Sc3Pd4Ag (R-3m)
functional: r2SCAN
width of hyperbolic range: 0.00 eV
mean interband ε2 from 800 to 2500 nm: 26